When Ga2PdS4 (C2/m, No. 12) is calculated with LDA, the E_form is -0.60 eV atom⁻¹.
We ran r²SCAN on CsO6Ti3 (C2/m, No. 12) and found that its E_form is -3.12 eV atom⁻¹.
When P2Re2Si (Pbcn, No. 60) is calculated with r²SCAN, the E_form is -0.31 eV atom⁻¹.
Experiment gives BiLa (Fm-3m) a formation enthalpy of -53 kcal/mol (NaCl type). When rock-salt BiLa is calculated with r²SCAN, the E_form is -1.30 eV atom⁻¹.
We ran r2SCAN+rVV10 on AuInSe2 (I-42m, No. 121) and found that its E_form is -0.43 eV atom⁻¹.
When GaInP6Y4 (Cm, No. 8) is calculated with LDA (remark: doubtful: it includes the strain energy of another functional's geometry), the E_form is -0.86 eV atom⁻¹.
When Mo3S5Te (Cm, No. 8) is calculated with rev-vdW-DF2 (remark: doubtful: it includes the strain energy of another functional's geometry), the E_form is -0.89 eV atom⁻¹.
We ran r²SCAN on AlLiMg2S4 (I-4, No. 82) and found that its E_form is -1.55 eV atom⁻¹.
We ran vdW-DF2 on Mn2CoAl (F-43m) and found that its E_form is -0.18 eV atom⁻¹.
We ran r²SCAN on BeGe2N4Zn (I-4, No. 82) and found that its E_form is -0.51 eV atom⁻¹.
When O3PdSr (P63/mmc, No. 194) is calculated with GGA-PBEsol, the E_form is -1.46 eV atom⁻¹.
We ran r2SCAN+rVV10 on Dy2Rb3S6Y (C2/m, No. 12) and found that its E_form is -2.18 eV atom⁻¹.
When CoNiO6Te2 (C2, No. 5) is calculated with r2SCAN+U, the E_form is -1.20 eV atom⁻¹.
When AgLa2 (I4/mcm, No. 140) is calculated with r²SCAN, the E_form is -0.15 eV atom⁻¹.
When Sc2Zn (Cmcm, No. 63) is calculated with SOGGA, the E_form is -0.24 eV atom⁻¹.
When Ge2Ru3SiZr3 (P-62m, No. 189) is calculated with optB88-vdW (remark: doubtful: it includes the strain energy of another functional's geometry), the E_form is -0.77 eV atom⁻¹.
We ran r²SCAN on Bi16NiO56PtTi14 (C2, No. 5) and found that its E_form is -2.23 eV atom⁻¹.
When NbPtCu3Ni (R3m) is calculated with SevenNet-0 (machine-learned potential), the E_form is -0.20 eV atom⁻¹.
We ran LDA on CuAgZnSnS4 (I-4) (remark: doubtful: it includes the strain energy of another functional's geometry) and found that its E_form is -0.49 eV atom⁻¹.
We ran PET-OMat-S (machine-learned potential) on BMg3N3 (P63/mmc, No. 194) and found that its E_form is -0.92 eV atom⁻¹.
When GaSi2Y2 (P4/mbm, No. 127) is calculated with r²SCAN, the E_form is -0.75 eV atom⁻¹.
We ran HSE on Au2CuNi (Pmmm, No. 47) and found that its E_form is 0.05 eV atom⁻¹.
When Pd9CuSn2 (P4/mmm) is calculated with MS2 (remark: doubtful: it includes the strain energy of another functional's geometry), the E_form is -0.37 eV atom⁻¹.
We ran MACE-MPA-0 (machine-learned potential) on Co4Ge4TaTi3 (Pmm2, No. 25) and found that its E_form is -0.33 eV atom⁻¹.
We ran r²SCAN on Sc3TiCu4 (P4/mmm) and found that its E_form is -0.21 eV atom⁻¹.
When Bi4Pb7Se13 (C2/m, No. 12) is calculated with r2SCAN+rVV10, the E_form is -0.57 eV atom⁻¹.
We ran GGA-PBEsol on Mg4RhCu6P6 (Im-3m) and found that its E_form is -0.38 eV atom⁻¹.
We ran LDA on AlCu2Ni (P4/mmm, No. 123) and found that its E_form is -0.32 eV atom⁻¹.
We ran GGA-PBEsol on NbAu2 (P6/mmm) and found that its E_form is -0.20 eV atom⁻¹.
We ran BLYP on Mn5Si3O12 (Ia-3d) and found that its E_form is -2.09 eV atom⁻¹.
When CdInSb (P63mc, No. 186) is calculated with HSE, the E_form is 0.05 eV atom⁻¹.
When AlCFe2Pt (P4/mmm, No. 123) is calculated with r²SCAN (remark: doubtful), the E_form is -0.04 eV atom⁻¹.